crystal  symmetry  method  temperature from which it is stable by SCPH in a potential corrected to r2SCAN [K]  anharmonicity σ, without zero-point motion, at 600 K by SCPH in a potential corrected to r2SCAN  static frequency of the softest mode that doubles the cell at 600 K by SCPH in a potential corrected to r2SCAN [cm⁻¹]  static frequency of the lowest optical mode at Γ at 600 K by SCPH in a potential corrected to r2SCAN [cm⁻¹]  static frequency of the lowest optical mode at Γ, if it's polar, at 600 K by SCPH in a potential corrected to r2SCAN [cm⁻¹]  lowest static frequency in the superlattice at 600 K by SCPH in a potential corrected to r2SCAN [cm⁻¹]
BaZn2O3  Immm  self-consistent phonons (a learned potential corrected by r²SCAN, on DFT's structure as the potential relaxed it when warm)  0.0  0.37  57  90  90  37